Q: What does DFT (r2SCAN) give for Ni<sub>2</sub>PtW (Pnma)?
A: The ΔE<sub>hull</sub> is 0.0 meV/atom, the atomization energy per atom is 5.94 eV atom⁻¹, the DOS at the Fermi level is 0.59 per eV per atom, the Sommerfeld constant without mass enhancement is 5.56 mJ/(mol K²), the mass per unit volume is 16.03 g/cm3 and the formation energy per atom including spin-orbit coupling is -0.191 eV atom⁻¹.

Task: estimate the PBEsol+DMFT result for Hf2TiV2Se10 (P-3m1).
Answer: electronic specific heat coefficient 63.37 mJ/(mol K²)

Task: estimate the PBEsol+DMFT result for AlV<sub>3</sub>W<sub>2</sub> (P4/mmm).
Answer: electronic specific heat coefficient 11.880 mJ/(mol K²)

Q: What does DFT (r2SCAN) give for P<sub>2</sub>Sc<sub>4</sub>Se (R-3m)?
A: The ΔE<sub>hull</sub> is 71 meV/atom, the atomization energy per atom is 5.13 eV atom⁻¹, the DOS at the Fermi level is 0.48 per eV per atom, the Sommerfeld constant without mass enhancement is 7.98 mJ/(mol K²) and the mass per unit volume is 3.65 g/cm3.